Task: estimate the r²SCAN result for BaZn2 (space group Imma).
Answer: E_hull 26 meV/atom, atomisation energy per atom 1.86 eV/atom, DOS(EF) 0.54 per eV per atom, bare Sommerfeld coefficient 3.81 mJ/(mol K²) and density ρ 5.76 g/cm^3

Task: estimate the r²SCAN result for TiNi4Pd (space group F-43m).
Answer: E_hull 44 meV/atom, atomisation energy per atom 4.88 eV/atom, DOS(EF) 0.81 per eV per atom, bare Sommerfeld coefficient 11.52 mJ/(mol K²) and density ρ 8.98 g/cm^3

Q: What does r²SCAN give for Sc3Ni6Al2 (space group Im-3m)?
A: The E_hull is 0.0 meV/atom, the atomisation energy per atom is 4.88 eV/atom, the DOS(EF) is 0.56 per eV per atom, the bare Sommerfeld coefficient is 14.4 mJ/(mol K²) and the density ρ is 5.73 g/cm^3.

Q: What does r²SCAN give for tetragonal Ti6MnCu (space group #139)?
A: The E_hull is 62 meV/atom, the atomisation energy per atom is 4.42 eV/atom, the DOS(EF) is 0.83 per eV per atom, the bare Sommerfeld coefficient is 15.68 mJ/(mol K²) and the density ρ is 5.46 g/cm^3.

Task: estimate the r²SCAN result for tetragonal Ba2RhPtGe (space group #129).
Answer: E_hull 30 meV/atom, atomisation energy per atom 4.60 eV/atom, DOS(EF) 0.36 per eV per atom, bare Sommerfeld coefficient 4.20 mJ/(mol K²), density ρ 7.42 g/cm^3 and formation energy with SOC -0.754 eV/atom

Task: estimate the r2SCAN+U result for RbPuIrO6 (space group C2/m).
Answer: E_hull 78 meV/atom, DOS(EF) 0.12 per eV per atom, bare Sommerfeld coefficient 2.52 mJ/(mol K²), density ρ 6.83 g/cm^3 and N(EF) with SOC 0.12 per eV per atom

Q: What does r²SCAN give for monoclinic ordered MgCuSb0.5As0.5 (space group #6)?
A: The E_hull is 65 meV/atom, the atomisation energy per atom is 3.12 eV/atom, the DOS(EF) is 0.07 per eV per atom, the bare Sommerfeld coefficient is 0.48 mJ/(mol K²), the density ρ is 5.62 g/cm^3 and the formation energy with SOC is -0.349 eV/atom.

Task: estimate the r²SCAN result for Zr3CTe3 (space group P21/m).
Answer: E_hull 40 meV/atom, atomisation energy per atom 5.52 eV/atom, DOS(EF) 0.27 per eV per atom, bare Sommerfeld coefficient 4.41 mJ/(mol K²), density ρ 6.77 g/cm^3 and formation energy with SOC -1.015 eV/atom

Task: estimate the r²SCAN result for Zr2AuZn6 (space group P-3m1).
Answer: E_hull 60 meV/atom, atomisation energy per atom 2.91 eV/atom, DOS(EF) 0.53 per eV per atom, bare Sommerfeld coefficient 11.16 mJ/(mol K²), density ρ 8.73 g/cm^3 and formation energy with SOC -0.297 eV/atom

Q: What does r²SCAN give for orthorhombic LaY6Pd3 (space group #36)?
A: The E_hull is 53 meV/atom, the atomisation energy per atom is 4.61 eV/atom, the DOS(EF) is 0.76 per eV per atom, the bare Sommerfeld coefficient is 17.9 mJ/(mol K²) and the density ρ is 5.94 g/cm^3.

Task: estimate the r²SCAN result for cubic Mo6AlGe (space group #200).
Answer: E_hull 0.0 meV/atom, atomisation energy per atom 5.38 eV/atom, DOS(EF) 0.50 per eV per atom, bare Sommerfeld coefficient 9.36 mJ/(mol K²) and density ρ 9.30 g/cm^3

Task: estimate the r²SCAN result for monoclinic Zr7In3 (space group #12).
Answer: E_hull 42 meV/atom, atomisation energy per atom 4.99 eV/atom, DOS(EF) 1.03 per eV per atom, bare Sommerfeld coefficient 24.3 mJ/(mol K²) and density ρ 7.30 g/cm^3